DFT results

Task: estimate the r2SCAN+D3(BJ) result for monoclinic Cd3SbBr3 (space group Pm).
Answer: unit cell volume 241.8 Å³ and number of atoms in the cell 7

Q: What does DFT-PBEsol give for monoclinic V2Co3 (space group P21/m)?
A: The volume of the unit cell (10 atoms) is 110.6 Å³ and the volume per atom is 11.06 Å³.

Task: estimate the r2SCAN+rVV10 result for rhombohedral WSi2N4 (space group R3m).
Answer: unit cell volume (hexagonal axes, Z = 3) 216.3 Å³

Q: What does DFT-PBE give for rhombohedral Li3Ga2 (space group R-3m)?
A: The volume of the unit cell (hexagonal axes) is 232.2 Å³ and the number of atoms in the cell is 15.

Q: What does r2SCAN+rVV10 give for orthorhombic C5H2N4 (space group Pca21)?
A: The unit cell volume (Z = 4) is 514.8 Å³ and the volume per atom is 11.70 Å³.

Task: estimate the optB88-vdW result for rutile WO2.
Answer: unit cell volume (Z = 2) 67.68 Å³

Q: What does DFT (LDA) give for tetragonal KRb2F3 (space group I4/mmm) (remark: doubtful: it relaxed to a cell whose proportions differ from the given one's by over 8%)?
A: The unit-cell volume (Z = 2) is 310.1 Å³.

Q: What does WC give for CaMg2Sb2 (space group P-3m1)?
A: The cell volume V is 140.1 Å³ and the number of atoms in the cell is 5.